Calculated properties

Task: estimate the DFT (r2SCAN) result for LaCu4Zn2 (space group I4/mmm).
Answer: energy above hull 24 meV/atom, cohesive energy 3.41 eV/atom, states at Fermi level 0.40 per eV per atom, unenhanced Sommerfeld coefficient 6.65 mJ/(mol K²) and density 8.11 g/cm³

Q: What does DFT (r2SCAN) give for orthorhombic Sr<sub>3</sub>PtSn<sub>2</sub> (space group Pnma, #62)?
A: The energy above hull is 60 meV/atom, the cohesive energy is 3.73 eV/atom, the states at Fermi level is 0.73 per eV per atom, the unenhanced Sommerfeld coefficient is 10.32 mJ/(mol K²), the density is 5.84 g/cm³ and the formation energy with spin-orbit coupling is -0.790 eV/atom.

Task: estimate the DFT (r2SCAN) result for tetragonal SmRu<sub>2</sub>P<sub>2</sub> (space group I4/mmm, #139).
Answer: energy above hull 0.0 meV/atom, states at Fermi level 0.41 per eV per atom, unenhanced Sommerfeld coefficient 4.80 mJ/(mol K²) and density 8.61 g/cm³

Q: What does DFT (r2SCAN) give for tetragonal La<sub>12</sub>CuIn<sub>3</sub> (space group P4/mmm, #123)?
A: The energy above hull is 63 meV/atom, the cohesive energy is 3.89 eV/atom, the states at Fermi level is 1.16 per eV per atom, the unenhanced Sommerfeld coefficient is 44.0 mJ/(mol K²) and the density is 6.75 g/cm³.

Q: What does DFT (r2SCAN) give for cubic Sr<sub>4</sub>MgSb<sub>3</sub>O<sub>12</sub> (space group Im-3m, #229)?
A: The energy above hull is 75 meV/atom, the cohesive energy is 4.94 eV/atom, the states at Fermi level is 0.07 per eV per atom, the unenhanced Sommerfeld coefficient is 3.4 mJ/(mol K²), the density is 5.83 g/cm³ and the formation energy with spin-orbit coupling is -2.403 eV/atom.

Task: estimate the DFT (r2SCAN) result for tetragonal V<sub>2</sub>Mn<sub>3</sub> (space group I4/mmm, #139).
Answer: energy above hull 0.0 meV/atom, cohesive energy 4.00 eV/atom, states at Fermi level 0.37 per eV per atom, unenhanced Sommerfeld coefficient 4.40 mJ/(mol K²) and density 6.45 g/cm³

Task: estimate the DFT (r2SCAN) result for monoclinic Ti<sub>8</sub>Co<sub>2</sub>Bi (space group C2/m, #12).
Answer: energy above hull 53 meV/atom, cohesive energy 4.64 eV/atom, states at Fermi level 0.81 per eV per atom, unenhanced Sommerfeld coefficient 20.9 mJ/(mol K²), density 6.44 g/cm³ and formation energy with spin-orbit coupling -0.154 eV/atom

Q: What does DFT (r2SCAN) give for orthorhombic NiZn<sub>2</sub> (space group Cmcm, #63)?
A: The energy above hull is 31 meV/atom, the cohesive energy is 2.72 eV/atom, the states at Fermi level is 0.33 per eV per atom, the unenhanced Sommerfeld coefficient is 2.34 mJ/(mol K²) and the density is 8.59 g/cm³.

Task: estimate the DFT (r2SCAN) result for hexagonal Zr<sub>6</sub>FeGa<sub>2</sub> (space group P-62m, #189).
Answer: energy above hull 40 meV/atom, cohesive energy 5.29 eV/atom, states at Fermi level 0.96 per eV per atom, unenhanced Sommerfeld coefficient 20.34 mJ/(mol K²) and density 6.89 g/cm³

Q: What does DFT (r2SCAN) give for tetragonal BaCu<sub>2</sub>InS<sub>4</sub> (space group I-42m, #121)?
A: The energy above hull is 81 meV/atom, the cohesive energy is 3.94 eV/atom, the states at Fermi level is 0.35 per eV per atom, the unenhanced Sommerfeld coefficient is 6.56 mJ/(mol K²) and the density is 4.71 g/cm³.

Q: What does DFT (r2SCAN) give for tetragonal MgMnPd<sub>6</sub> (space group P4/mmm, #123)?
A: The energy above hull is 5 meV/atom, the cohesive energy is 4.11 eV/atom, the states at Fermi level is 0.85 per eV per atom, the unenhanced Sommerfeld coefficient is 16.08 mJ/(mol K²) and the density is 9.92 g/cm³.

Q: What does DFT (r2SCAN) give for orthorhombic Ti<sub>4</sub>Nb<sub>4</sub>Ru (space group Fmmm, #69)?
A: The energy above hull is 51 meV/atom, the cohesive energy is 5.78 eV/atom, the states at Fermi level is 1.22 per eV per atom, the unenhanced Sommerfeld coefficient is 25.92 mJ/(mol K²) and the density is 7.25 g/cm³.

Q: What does DFT (r2SCAN) give for tetragonal CrMn<sub>2</sub>FeN (space group P4/mmm, #123)?
A: The energy above hull is 136 meV/atom, the cohesive energy is 4.09 eV/atom, the states at Fermi level is 0.65 per eV per atom, the unenhanced Sommerfeld coefficient is 7.65 mJ/(mol K²) and the density is 6.38 g/cm³.

Q: What does DFT (r2SCAN) give for monoclinic Y<sub>3</sub>Al<sub>4</sub>Sn<sub>2</sub> (space group C2/m, #12)?
A: The energy above hull is 83 meV/atom, the cohesive energy is 4.21 eV/atom, the states at Fermi level is 0.34 per eV per atom, the unenhanced Sommerfeld coefficient is 7.11 mJ/(mol K²), the density is 4.86 g/cm³ and the formation energy with spin-orbit coupling is -0.519 eV/atom.

Task: estimate the DFT (r2SCAN) result for Ru2Si (space group Cm).
Answer: energy above hull 94 meV/atom, cohesive energy 6.10 eV/atom, states at Fermi level 0.65 per eV per atom, unenhanced Sommerfeld coefficient 4.56 mJ/(mol K²) and density 9.63 g/cm³
Experiment gives Ru2Si (Pnma) a density of 9.749 g/cm³ (X-ray).

Q: What does DFT (r2SCAN) give for tetragonal Nb<sub>14</sub>ZnSn (space group P4/mmm, #123)?
A: The energy above hull is 67 meV/atom, the cohesive energy is 5.94 eV/atom, the states at Fermi level is 1.09 per eV per atom, the unenhanced Sommerfeld coefficient is 41.0 mJ/(mol K²), the density is 8.54 g/cm³ and the formation energy with spin-orbit coupling is -0.013 eV/atom.